DFT results

| crystal | symmetry | case | method | remark | result |
|---|---|---|---|---|---|
| HfZr2TaSe8 | P2/m | neutral point defect V_Zr (site 2 of 2), 24-atom cell | optB88-vdW | doubtful: the cell, or its vacuum, may be too small for this result | electronic DOS in a window of about ±0.4 eV centered on the Fermi energy 0.386 states/eV per atom |
| BaCaZnAs2 | Cmc2_1 | - | r²SCAN+rVV10 | - | E_above_hull 0.0 meV/atom; cohesive energy 3.65 eV atom⁻¹; density ρ 4.96 g/cm³ |
| TiAl3-type TaGa3 (001) surface | - | terminated by 2 Ga, with TaGa beneath | DFT (r2SCAN) | - | work function φ 4.59 eV |
| Mg3HfNi8Ga4 | Pm-3m | - | a learned potential, Reuss's bound at 300 K, on a structure that the potential relaxed and DFT didn't | - | Reuss bulk modulus at 300 K from a machine-learning interatomic potential 127.3 GPa |